formula & symmetry & case & theory & result \\
\hline
ScMnxAg1−xGe (x = 0.5) & P-62m & random mixed crystal & r2SCAN & average sphere-integrated spin moment magnitude per Sc atom 0.09 μB; average sphere-integrated spin moment magnitude per Mn atom 3.58 μB \\
GdVxCr1−xO3 (x = 0.25) & Pnma & random mixed crystal & r2SCAN+U & average sphere-integrated spin moment magnitude per Gd atom 6.85 μB; average sphere-integrated spin moment magnitude per Cr atom 2.37 μB; average sphere-integrated spin moment magnitude per V atom 1.46 μB \\
Zn0.5Fe0.5Cr2O4 & Fd-3m & random alloy & r2SCAN+U & average sphere-integrated spin moment magnitude per Fe atom 3.33 μB; average sphere-integrated spin moment magnitude per Cr atom 2.43 μB \\